Simulation summary

[r2SCAN meta-GGA] In2SnTe(211) surface [I-42d]: E_surf = 0.4 J/m^2
[r2SCAN meta-GGA] K2CuF4 [I4/mmm]: theoretical bandgap energy = 0.0 eV
[r2SCAN+rVV10] KAg2AsBr6 [R3]: conduction-band effective mass = 0.92 m0
[r2SCAN meta-GGA] Ta3Nb2Au2 [P-1]: imaginary part of the interband dielectric function at 3 eV = 16, imaginary part of the interband dielectric function at 5 eV = 11
[r2SCAN with HSE06 band edges] HfGe2 on InGaP2(001) (remark: this method failed a lab check: a barrier's change between two contacts on one III–V crystal; this method failed a lab check: a barrier's change between two nitrides or other such compounds on Si or Ge): n-type Schottky barrier height = 0.95 eV, p-type Schottky barrier height = 0.78 eV
[TM] VSn2PtS8 [P-3m1], spin-paired calculation (remark: doubtful: it includes the strain energy of another functional's geometry): relative energy vs. FM start = 203.8 meV per V atom
[r2SCAN+U] Cs2V4O9 [I-42d]: K/G = 2.13, longitudinal acoustic velocity = 4.15 km s⁻¹, shear-wave speed cs = 2.23 km s⁻¹, Debye velocity = 2.49 km s⁻¹, Debye temp. = 290 K, minimum lattice thermal conductivity = 0.73 W/mK
[r2SCAN + SOC] Cu2ZnSiSe2S2 [C2], valence-band holes: Seebeck coefficient (1e+18 cm⁻³ doping, 900 K) = 760 μV K⁻¹, Seebeck coefficient (1e+19 cm⁻³ doping, 900 K) = 571 μV K⁻¹, Seebeck coefficient (1e+20 cm⁻³ doping, 900 K) = 376 μV K⁻¹, Seebeck coefficient (1e+21 cm⁻³ doping, 900 K) = 195 μV K⁻¹
[r2SCAN meta-GGA] YbFeRhGe2 [I-4m2]: net spin moment = 0.0 Bohr magnetons per atom
[r2SCAN meta-GGA] W–Ir glass (60 at.% W and 40 at.% Ir) (remark: a learned potential made the glass; this method failed its lab check): total thermal conductivity at room temperature = 5.36 W/mK, electron thermal conductivity at room temperature = 4.74 W/mK, phononic thermal conductivity kph at room temperature = 0.62 W/mK
[r2SCAN+rVV10] HfC(001) covered by Bi(0001): interfacial cleavage energy = 0.650 J/m^2, work of adhesion (capped at twice the metal surface energy) = 0.622 J/m^2, Young's contact angle = 0 degrees, equilibrium interface separation deq = 2.81 Å
[r2SCAN meta-GGA] Zn3In2Ga4 [Fmmm]: reflectance at 450 nm = 89 %, reflectance at 550 nm = 89 %, reflectance at 633 nm = 88 %, reflectance at 650 nm = 88 %
[r2SCAN with HSE06 band edges] crystalline Ti electrode on amorphous ZrO2, interfacial oxygen 7 nm⁻² (remark: a learned potential made the glass; doubtful): p-type Schottky barrier height = 4.14 eV
[PBEsol+DMFT] RhIrAl2 [Fm-3m]: highest long-lived on-site d-electron moment in the paramagnetic (PM) phase = 0.058 Bohr magnetons, maximum instantaneous local moment of a d shell = 1.129 Bohr magnetons, ratio of the quasiparticle effective mass to the band mass = 1.058
[HSE06 hybrid DFT] CuInSiS4 [I-4], In-on-Si antisite defect (remark: further charges may be stable): acceptor ionization energy (-1/0) = 0.55 eV, transition level ε(-1/0) measured down from the CBM = 2.17 eV
[PBEsol+D3(BJ)+SOC] IrB [Cmcm], biaxially strained by +3% in the (010) plane: atomic volume = 11 Å^3/atom
[r2SCAN meta-GGA] Mn6CN [R-3]: net spin moment = 0.0 Bohr magnetons per atom
[HSE06 hybrid DFT] Pd8Mn [I4/mmm]: net spin moment = 0.8 Bohr magnetons per atom
[r2SCAN+rVV10] rutile-structured GeO2(110) covered by Cu3Au(111): equilibrium interface separation deq = 2.01 Å
[r2SCAN meta-GGA] V14WAl [Cmmm]: atomic volume = 14 Å^3/atom
[r2SCAN+rVV10] Pm-3m HfRu(110) on P42/mnm ZnF2(100) (remark: this method failed a lab check: work of separation): work of separation (WoS) = 2.55 J/m^2
[r2SCAN+rVV10] CaLa6Te8 [Fm-3m]: perceptual lightness L* = 47, CIE 1976 a* coordinate = 5, CIELAB b* = -18, C* value in CIELAB color space = 18
[r2SCAN meta-GGA] CoCuSn4 [P4/mmm] (remark: metallic, and in good metals electrons carry most of the heat): electron thermal conductivity ke at room temperature (WF law) = 48 W/mK, K/G = 2.20, longitudinal acoustic velocity = 3.97 km s⁻¹, shear-wave speed cs = 2.11 km s⁻¹, Debye velocity = 2.36 km s⁻¹, Debye temp. = 256 K, minimum lattice thermal conductivity = 0.61 W/mK
[r2SCAN meta-GGA] Gd4CCl5 [C2/m]: formation energy from the elements = -2.0 eV/atom
[HSE06 hybrid DFT] NiH3 [R-3c]: theoretical bandgap energy = 0.0 eV
[r2SCAN+rVV10] Im-3m Mo(110) on a Pm-3m SrTiO3(110) substrate (remark: this method failed a lab check: work of separation): work of separation (WoS) = 1.97 J/m^2
[r2SCAN meta-GGA] Fe5Ni6Ge [Immm]: mean formation energy of a set of vacancies = 1.38 eV
[optB88-vdW] Cd2AsI [I-42d]: theoretical lowest direct band-gap energy E_dir = 0.525 eV
[r2SCAN+SOC] MoAl [Fd-3m], (001) surface, 6.2 Å film: average DOS within approximately ±0.2 eV of the Fermi level = 0.566 states/eV per atom
[r2SCAN+rVV10 shifted to the HSE06 gap] C7H8MnO7 [P3221]: static refractive index n(0) = 1.65, electronic contribution to the dielectric constant = 2.73, n(589 nm) = 1.70, double refraction at long wavelengths = 0.055, birefringence value (Δn) at λ = 589 nm = 0.046, Abbe number = 19
[r2SCAN+U+rVV10] MnNbCl6 [C2/c]: number of 3d electrons per manganese atom in filled states = 5.2, normalized first moment of the occupied Mn 3d projected density of states about the VBM = -4.14 eV, number of 4d electrons per niobium atom in filled states = 3.5, number of 3p electrons per chlorine atom in filled states = 5.4, normalized first moment of the occupied Cl 3p projected density of states about the VBM = -3.95 eV
[MACE-MPA-0 (machine-learned potential)] HgPbTe2 [P-4m2]: formation energy from the elements = -0.2 eV/atom